First-principles data

Zr$_2$COI$_2$ (P2/c) was studied in r2SCAN+D4, where its hole mass in the lightest direction equals 0.40 mₑ, its hole mass in the heaviest direction equals 4.06 mₑ, its holes' distance to the next band at their edge equals 0.44 eV and its mean electron mass within the layers equals 0.45 mₑ.

Within a calculation of effective masses (r2SCAN on HSE06's structure, without spin-orbit coupling), RaBaS$_2$ (R$\bar{3}$m) is found to have a hole mass in the lightest direction of 0.98 mₑ, a hole mass in the heaviest direction of 1.03 mₑ, a holes' distance to the next band at their edge of 0.00 eV, a least vertical distance from the electrons' band to the next, near its edge, in r2SCAN of 2.82 eV and a holes' least distance to the next band, among the states near their edge of 0.00 eV.

Li2Zn4O5 (I-4) was studied in a calculation of effective masses (r2SCAN on HSE06's structure, without spin-orbit coupling), where its hole mass in the lightest direction equals 1.94 mₑ, its hole mass in the heaviest direction equals 2.11 mₑ, its holes' distance to the next band at their edge equals 0.00 eV, its electrons' least distance to the next band, among the states near their edge equals 4.92 eV and its holes' least distance to the next band, among the states near their edge equals 0.00 eV.

Within a calculation of effective masses (r2SCAN on HSE06's structure, without spin-orbit coupling), Cs2Pb2O3 (R-3m) is found to have a hole mass in the lightest direction of 0.39 mₑ, a hole mass in the heaviest direction of 0.42 mₑ, a holes' distance to the next band at their edge of 1.30 eV, an electrons' least distance to the next band, among the states near their edge of 0.00 eV and a holes' least distance to the next band, among the states near their edge of 1.20 eV.

Mg$_3$BN$_3$ (P6$_3$/mmc) was studied in a calculation of effective masses (r2SCAN on HSE06's structure, without spin-orbit coupling), where its hole mass in the lightest direction equals 2.21 mₑ, its holes' distance to the next band at their edge equals 0.00 eV, its electrons' least distance to the next band, among the states near their edge equals 0.33 eV, its holes' least distance to the next band, among the states near their edge equals 0.00 eV and its mean mass of the heavier carrier in r2SCAN equals 3.25 mₑ.

Within a calculation of effective masses (r2SCAN on HSE06's structure, without spin-orbit coupling), Sr$_2$GaSbO$_6$ (R$\bar{3}$) is found to have a hole mass in the lightest direction of 1.76 mₑ, a hole mass in the heaviest direction of 1.79 mₑ, a holes' distance to the next band at their edge of 0.88 eV, a least vertical distance from the electrons' band to the next, near its edge, in r2SCAN of 4.17 eV and a holes' least distance to the next band, among the states near their edge of 0.00 eV.

K$_5$Au$_2$AsO$_4$ (P$\bar{4}$2m) was studied in r2SCAN+rVV10, where its hole mass in the lightest direction equals 0.34 mₑ, its density-of-states mass of the holes equals 1.29 mₑ, its holes' distance to the next band at their edge equals 1.49 eV, its holes' least distance to the next band, among the states near their edge equals 1.39 eV and its distance from the holes' edge to the other spin's equals 0.00 eV.

CaBe$_2$P$_2$ (P$\bar{3}$m1) was studied in a calculation of effective masses (r2SCAN on HSE06's structure, without spin-orbit coupling), where its hole mass in the lightest direction equals 0.29 mₑ, its hole mass in the heaviest direction equals 0.63 mₑ, its holes' distance to the next band at their edge equals 0.00 eV, its electrons' least distance to the next band, among the states near their edge equals 1.02 eV and its holes' least distance to the next band, among the states near their edge equals 0.00 eV.